Computed values

La2GaTe (R-3m) | r2SCAN+rVV10 | G 24 GPa | Young's modulus 62 GPa
orthorhombic N1 Rh1 Ti3 (Cmcm, no. 63) | r²SCAN | G 96.0 GPa | Young's modulus 248 GPa | negative ratio of transverse to axial strain 0.29 | density ρ 6.47 g/cm^3 | hydrostatic bulk modulus 201 GPa | A<sub>U</sub> 0.26
Ti3NiIr2GaAl2 (Amm2) | r²SCAN | G 95.6 GPa | Young's modulus 245 GPa | negative ratio of transverse to axial strain 0.28 | density ρ 8.95 g/cm^3 | hydrostatic bulk modulus 185 GPa | A<sub>U</sub> 0.07
tetragonal Co1 Ga2 Ir2 Ni1 Ti2 (P-4m2, no. 115) | r²SCAN | G 64.5 GPa | Young's modulus 176 GPa | negative ratio of transverse to axial strain 0.36 | density ρ 11.3 g/cm^3 | hydrostatic bulk modulus 211 GPa | A<sub>U</sub> 3.0